Computed values

| compound | space group | case | method | remark | result |
|---|---|---|---|---|---|
| triclinic Os2NaBr8 | P-1 | - | r²SCAN+rVV10 | - | mh* (14° from a*) 2.2 m_e; valence-band hole effective mass at an angle of 12° to the reciprocal axis c* 2.4 m_e; hole effective mass mh* at 15° from [010] 4.0 m_e |
| cubic Mg6Si2N | Fm-3m | - | DFT (r2SCAN) | - | unscreened free-electron (Drude) plasma energy 3.37 eV; lowest volume plasmon energy Ep 1.01 eV; transparency window width above the plasmon energy 0.00 eV; opaque-surface solar absorptance α_sol 48 %; fraction of daylight transmitted by a 10-nm-thick film 14 %; interband ε2 averaged over 800–2500 nm 6.9 |
| orthorhombic K2GeAs2 | Ibam | point defect Ge(i) | r²SCAN+rVV10 with HSE06 band edges | - | E_ZPL (electron capture, initial charge +1) 0.91 eV; Franck–Condon shift for electron capture at charge +1 0.22 eV; luminescence band maximum for radiative capture of an electron by the defect with charge +1 0.69 eV; free-to-bound emission linewidth at room temperature (electron capture in charge state +1) 0.26 eV |
| orthorhombic AgMg4Ca | Pmma | - | DFT (r2SCAN) | - | ⟨q_Bader⟩(Ca) 1.30 e; ⟨q_Bader⟩(Mg) 0.63 e; ⟨q_Bader⟩(Ag) -3.81 e |
| cubic CmO2 (110) | Fm-3m | 9.5 Å thick film | DFT (r2SCAN) | doubtful | E_vac − EF 4.50 eV |
| tetragonal FeMoNb2 | P4/mmm | - | DFT (r2SCAN) | - | ⟨q_Bader⟩(Nb) 0.65 e; ⟨q_Bader⟩(Mo) -0.60 e; ⟨q_Bader⟩(Fe) -0.70 e |
| Co2Si2Ge | P-3m1 | on the lattice of Co2Ga2Ge | hybrid DFT (HSE06) | - | density of states within about 0.2 eV of the Fermi energy 0.263 states/eV per atom |
| tetragonal Zn2MgS2Se | I4mm | - | DFT (r2SCAN) | - | density of states within about 0.2 eV of the Fermi energy 0.068 states/eV per atom |
| Sr2NiCuAs2 | P-6m2 | - | HISS | - | C33 105.9 GPa; C44 37.33 GPa; isotropic Poisson ratio (VRH) 0.269; polycrystalline longitudinal sound velocity 4.581 km s⁻¹; shear sound speed (polycrystalline) 2.576 km s⁻¹; elastic-constant Debye temperature TD 305.2 K |
| monoclinic VEuLiF6 | C2/c | - | r²SCAN+U | - | Curie point 38 K; MFA critical temperature Tc 55 K; asymptotic Curie temperature 31 K; spin wave (SW) bandwidth WSW 18 meV; spin wave stiffness D 15 meV Å²; exchange stiffness 0.45 pJ/m |
| tetragonal ZnSrBaN2 | I4mm | - | DFT (PBEsol) | - | theoretical energy gap 0.66 eV |
| monoclinic Tl3TeBr | C2/m | (100) biaxial strain, ε∥ = +3%, ε⊥ = 0 | hybrid DFT (HSE06) | - | mean distance to the closest neighbouring atom 3.219 Å; d_min(Tl–first shell) 3.152 Å; maximum first-shell Tl–neighbour separation r_max 4.180 Å |
| orthorhombic Zn9Ni2Ca3 | Immm | - | DFT (r2SCAN) | - | optical reflectivity R at 450 nm 61 %; optical reflectivity R at 550 nm 64 %; optical reflectivity R at 633 nm 65 %; optical reflectivity R at 650 nm 65 % |
| BaFe8As4 | I4/m | - | DFT (r2SCAN) | - | elastic constant C11 147 GPa; elastic constant C12 51.4 GPa; elastic constant C13 65.9 GPa; elastic constant C33 140 GPa; elastic constant C44 54.4 GPa; elastic constant C66 28.3 GPa |
| trigonal Mo2ScTlO8 | P-3m1 | - | r²SCAN shifted to the HSE06 gap | - | direct optical absorption onset E_onset at 1 μm⁻¹ 4.88 eV; theoretical absorption edge offset above Eg 0.07 eV; direct optical absorption onset E_onset at 10 μm⁻¹ 5.20 eV; coefficient of direct absorption for 589 nm light 0.00 per μm; theoretical maximum power conversion efficiency of a 0.5 μm thick solar cell from direct absorption 0.0 % |
| monoclinic VSCl | C2/m | - | r²SCAN+rVV10 | - | density 3.31 g/cm³; E_hull (compound itself excluded from the hull) -1 meV/atom; atomization energy per atom 4.56 eV per atom |
| SrEu2V2O8 | R-3m | - | DFT (r2SCAN) | - | Vzz at the Sr nucleus -12.7 ×10²¹ V/m²; (Vxx − Vyy)/Vzz at the Sr site 0.00; modulus of the strontium nuclear quadrupole coupling e²Qq/h 93.5 MHz; maximum strontium nuclear quadrupole resonance (NQR) frequency 15.6 MHz; Vzz at the Eu nucleus -24.8 ×10²¹ V/m²; (Vxx − Vyy)/Vzz at the Eu site 0.00 |
| monoclinic C4H4BrCuO4PS | P21/c | - | r²SCAN+rVV10 | - | valence-band density-of-states effective mass 6.3 m_e; effective density of states for holes at room temperature 3.9e+20 cm⁻³; E(VB) − E(VB−1) in the spin channel of the valence-band maximum 0.00 eV |
| trigonal Al2Mg2Se5 | P-3m1 | point defect H(i), at the chemical potential limit most favorable to the defect | r²SCAN+rVV10 with HSE06 band edges | - | formation energy at the VBM for charge state +1 0.53 eV; formation energy at the VBM for charge state -1 2.31 eV |
| orthorhombic Pt3Sc2Si5 (121) | Ibam | - | DFT (r2SCAN) | on (121), with the saddle 0.81 eV below the gas | DFT-r2SCAN reaction barrier for H2S dissociation starting from the free molecule and clean surface 0.00 eV |
| tetragonal RbKH2F4 | I422 | - | DFT (PBEsol) | - | lowest optical phonon frequency at Γ (imaginary shown as negative) 82.16 cm^-1; direction-averaged optical dielectric constant 1.967; isotropically averaged refractive index n(λ → ∞) 1.403; ne − no -0.019 |
| orthorhombic CoScB | Pnma | - | DFT (r2SCAN) | - | formation energy per atom -0.46 eV per atom |
| rhombohedral GaCd2SbO6 | R3 | - | r²SCAN shifted to the HSE06 gap | - | theoretical absorption edge offset above Eg 0.77 eV; direct optical absorption onset E_onset at 10 μm⁻¹ 4.24 eV; coefficient of direct absorption for 589 nm light 0.00 per μm; theoretical maximum power conversion efficiency of a 0.5 μm thick solar cell from direct absorption 1.4 % |
| NbRhGe | F-43m | - | hybrid DFT (HSE06) | - | theoretical minimum direct energy gap 1.71 eV; theoretical electronic band gap Eg with SOC included 1.33 eV |